Simulation summary

CoPPt [F$\bar{4}$3m] by r2SCAN meta-GGA -> absorption of a small sphere in water (400 to 700 nm) 15 μm²/μm³, absorption of a small sphere in water (700 to 1350 nm) 5.2 μm²/μm³
YRh2In2 [P21/m] by r2SCAN meta-GGA -> absorption of a small sphere in water (400 to 700 nm) 19 μm²/μm³, absorption of a small sphere in water (700 to 1350 nm) 6.4 μm²/μm³
N$_6$Ti$_4$Zr [Cmcm] by r2SCAN meta-GGA -> absorption of a small sphere in water (400 to 700 nm) 7.9 μm²/μm³, absorption of a small sphere in water (700 to 1350 nm) 14 μm²/μm³
CrMnRuSi [F$\bar{4}$3m] by r2SCAN meta-GGA -> absorption of a small sphere in water (400 to 700 nm) 8.6 μm²/μm³, absorption of a small sphere in water (700 to 1350 nm) 3.4 μm²/μm³
Cu$_4$Mg$_3$Zr [R$\bar{3}$m] by r2SCAN meta-GGA -> absorption of a small sphere in water (400 to 700 nm) 21 μm²/μm³, absorption of a small sphere in water (700 to 1350 nm) 4.4 μm²/μm³
Ag$_2$Pd$_3$Zn [Cmmm] by r2SCAN meta-GGA -> absorption of a small sphere in water (400 to 700 nm) 21 μm²/μm³, absorption of a small sphere in water (700 to 1350 nm) 5.5 μm²/μm³
Hf$_6$NO [P$\bar{3}$1c] by r2SCAN meta-GGA -> absorption of a small sphere in water (400 to 700 nm) 14 μm²/μm³, absorption of a small sphere in water (700 to 1350 nm) 5.3 μm²/μm³
AsLa$_4$Sb$_2$Te [P2/m] by r2SCAN+rVV10 -> absorption of a small sphere in water (400 to 700 nm) 11 μm²/μm³, absorption of a small sphere in water (700 to 1350 nm) 3.5 μm²/μm³
CuMgRuZn [Pmmm] by r2SCAN meta-GGA -> absorption of a small sphere in water (400 to 700 nm) 15 μm²/μm³, absorption of a small sphere in water (700 to 1350 nm) 5.2 μm²/μm³
Al$_8$Ba$_3$Y [R3m] by r2SCAN meta-GGA -> absorption of a small sphere in water (400 to 700 nm) 15 μm²/μm³, absorption of a small sphere in water (700 to 1350 nm) 4.7 μm²/μm³
Ge$_2$LaPdZn [I$\bar{4}$m2] by r2SCAN meta-GGA -> absorption of a small sphere in water (400 to 700 nm) 14 μm²/μm³, absorption of a small sphere in water (700 to 1350 nm) 5.7 μm²/μm³
CaLaPdZn [F$\bar{4}$3m] by r2SCAN meta-GGA -> absorption of a small sphere in water (400 to 700 nm) 25 μm²/μm³, absorption of a small sphere in water (700 to 1350 nm) 11 μm²/μm³